Task: estimate the r2SCAN result for CrNa2F8 in #12.
Answer: electron density of states mass 16 m_e, distance to the next conduction band of its spin 0.01 eV, hole mass 21 m_e, hole density of states mass 14 m_e and effective density of valence states at 300 K 1.3e+21 per cm³

Task: estimate the r²SCAN+rVV10 result for AgLaBaSeS2 in #63.
Answer: electron density of states mass 1.0 m_e, effective density of conduction states at 300 K 2.6e+19 per cm³, distance to the next conduction band 0.23 eV, hole mass 1.0 m_e, hole density of states mass 1.1 m_e and effective density of valence states at 300 K 3e+19 per cm³

Task: estimate the r2SCAN result for monoclinic praseodymium aluminium borate.
Answer: electron density of states mass 2.8 m_e, effective density of conduction states at 300 K 1.2e+20 per cm³, distance to the next conduction band 0.43 eV, hole mass 4.0 m_e, hole density of states mass 4.3 m_e and effective density of valence states at 300 K 2.2e+20 per cm³

Task: estimate the r2SCAN result for Cr2MgSe4 in #227.
Answer: electron density of states mass 1.4 m_e, effective density of conduction states at 300 K 4.3e+19 per cm³, distance to the next conduction band of its spin 0.00 eV, distance to the conduction bottom of the other spin 0.59 eV, hole mass 3.4 m_e and hole density of states mass 5.8 m_e

Task: estimate the r²SCAN+U result for CrRaP2O7 in #2.
Answer: electron density of states mass 20 m_e, effective density of conduction states at 300 K 2.2e+21 per cm³, distance to the next conduction band of its spin 0.00 eV, hole mass 42 m_e, hole density of states mass 16 m_e and effective density of valence states at 300 K 1.6e+21 per cm³

Task: estimate the r²SCAN+rVV10 result for KPb2NpBr8 in P2/m.
Answer: electron density of states mass 8.0 m_e, effective density of conduction states at 300 K 5.7e+20 per cm³, distance to the next conduction band of its spin 0.07 eV, distance to the conduction bottom of the other spin 0.21 eV, hole mass 12 m_e and hole density of states mass 8.9 m_e

Q: What does r²SCAN+U give for SrUF6 in Fm-3m?
A: The electron density of states mass is 23 m_e, the effective density of conduction states at 300 K is 2.9e+21 per cm³, the distance to the next conduction band of its spin is 0.00 eV, the distance to the conduction bottom of the other spin is 0.63 eV, the hole density of states mass is 23 m_e and the effective density of valence states at 300 K is 2.8e+21 per cm³.

Task: estimate the r2SCAN result for TiTlKF6 in #149.
Answer: electron density of states mass 21 m_e, effective density of conduction states at 300 K 2.5e+21 per cm³, distance to the next conduction band 0.00 eV, hole mass 1.5 m_e, hole density of states mass 1.5 m_e and effective density of valence states at 300 K 4.4e+19 per cm³

Task: estimate the r²SCAN+rVV10 result for Fr4CdAs2 in R-3m.
Answer: electron density of states mass 0.22 m_e, effective density of conduction states at 300 K 2.6e+18 per cm³, distance to the next conduction band 1.50 eV, hole mass 1.2 m_e, hole density of states mass 2.3 m_e and effective density of valence states at 300 K 8.6e+19 per cm³

Q: What does r²SCAN+rVV10 give for MnRb2SiTe4 in #121?
A: The electron density of states mass is 0.47 m_e, the effective density of conduction states at 300 K is 8e+18 per cm³, the distance to the next conduction band of its spin is 0.64 eV, the hole mass is 1.9 m_e, the hole density of states mass is 2.6 m_e and the effective density of valence states at 300 K is 1.1e+20 per cm³.

Q: What does r²SCAN+rVV10 give for C8H7N3OS in #14?
A: The electron density of states mass is 2.1 m_e, the effective density of conduction states at 300 K is 7.6e+19 per cm³, the distance to the next conduction band is 0.00 eV, the hole mass is 4.6 m_e, the hole density of states mass is 5.9 m_e and the effective density of valence states at 300 K is 3.6e+20 per cm³.

Q: What does r²SCAN+U give for LuCo(CO3)2 in R-3?
A: The electron density of states mass is 1.0 m_e, the effective density of conduction states at 300 K is 2.5e+19 per cm³, the distance to the next conduction band of its spin is 0.33 eV, the hole density of states mass is 33 m_e, the effective density of valence states at 300 K is 4.8e+21 per cm³ and the distance to the next valence band of its spin is 0.00 eV.

Q: What does r2SCAN give for RaAg6F12 in R-3m?
A: The electron density of states mass is 5.8 m_e, the effective density of conduction states at 300 K is 3.5e+20 per cm³, the distance to the next conduction band of its spin is 0.05 eV, the hole mass is 1.2 m_e, the hole density of states mass is 6.4 m_e and the effective density of valence states at 300 K is 4e+20 per cm³.

Q: What does r²SCAN+rVV10 give for UH2I2Cl2 in C2/m?
A: The electron density of states mass is 11 m_e, the effective density of conduction states at 300 K is 8.8e+20 per cm³, the distance to the next conduction band of its spin is 0.02 eV, the distance to the conduction bottom of the other spin is 0.73 eV, the hole mass is 3.6 m_e and the hole density of states mass is 4.4 m_e.

Q: What does r²SCAN+U give for SnFeF6 in #2?
A: The electron density of states mass is 0.61 m_e, the effective density of conduction states at 300 K is 1.2e+19 per cm³, the distance to the next conduction band of its spin is 1.27 eV, the hole density of states mass is 26 m_e, the effective density of valence states at 300 K is 3.3e+21 per cm³ and the distance to the next valence band of its spin is 0.00 eV.

Q: What does r²SCAN+rVV10 give for NbPdI6 in #12?
A: The electron density of states mass is 1.7 m_e, the effective density of conduction states at 300 K is 5.7e+19 per cm³, the distance to the next conduction band of its spin is 0.15 eV, the hole mass is 3.2 m_e, the hole density of states mass is 5.7 m_e and the effective density of valence states at 300 K is 3.4e+20 per cm³.

Task: estimate the r2SCAN result for LiSr2MnH6 in Fm-3m.
Answer: electron density of states mass 5.4 m_e, effective density of conduction states at 300 K 3.2e+20 per cm³, distance to the next conduction band 0.73 eV, hole mass 16 m_e, hole density of states mass 33 m_e and effective density of valence states at 300 K 4.7e+21 per cm³

Q: What does r2SCAN give for PaCr2RbO8 in #12?
A: The electron density of states mass is 1.9 m_e, the effective density of conduction states at 300 K is 6.8e+19 per cm³, the distance to the next conduction band of its spin is 0.07 eV, the distance to the conduction bottom of the other spin is 0.63 eV, the hole mass is 2.5 m_e and the hole density of states mass is 3.2 m_e.

Q: What does r2SCAN give for AlSnO4B in #62?
A: The electron density of states mass is 4.3 m_e, the effective density of conduction states at 300 K is 2.2e+20 per cm³, the distance to the next conduction band is 0.00 eV, the hole mass is 1.2 m_e, the hole density of states mass is 1.3 m_e and the effective density of valence states at 300 K is 3.7e+19 per cm³.

Task: estimate the r2SCAN result for EuGdP2O8 in #119.
Answer: electron density of states mass 13 m_e, effective density of conduction states at 300 K 1.1e+21 per cm³, distance to the conduction bottom of the other spin 3.82 eV, hole mass 20 m_e, hole density of states mass 17 m_e and effective density of valence states at 300 K 1.8e+21 per cm³

Q: What does r²SCAN+rVV10 give for BaAg2Rb2Cl6 in #12?
A: The electron density of states mass is 0.50 m_e, the effective density of conduction states at 300 K is 8.7e+18 per cm³, the distance to the next conduction band is 1.58 eV, the hole mass is 3.1 m_e, the hole density of states mass is 3.2 m_e and the effective density of valence states at 300 K is 1.4e+20 per cm³.

Q: What does r²SCAN+rVV10 give for Hf6CoBr15 in #229?
A: The electron density of states mass is 2.9 m_e, the effective density of conduction states at 300 K is 1.2e+20 per cm³, the distance to the next conduction band is 0.00 eV, the hole mass is 0.98 m_e, the hole density of states mass is 1.9 m_e and the effective density of valence states at 300 K is 6.5e+19 per cm³.

Q: What does r2SCAN give for Ti3Li4S8 in #166?
A: The electron density of states mass is 1.5 m_e, the effective density of conduction states at 300 K is 4.4e+19 per cm³, the distance to the next conduction band is 0.00 eV, the hole mass is 0.47 m_e, the hole density of states mass is 1.4 m_e and the effective density of valence states at 300 K is 4e+19 per cm³.

Task: estimate the r2SCAN result for CdAgRb2F6 in #139.
Answer: electron density of states mass 6.5 m_e, effective density of conduction states at 300 K 4.2e+20 per cm³, distance to the next conduction band of its spin 3.52 eV, hole mass 1.2 m_e, hole density of states mass 1.4 m_e and effective density of valence states at 300 K 4.1e+19 per cm³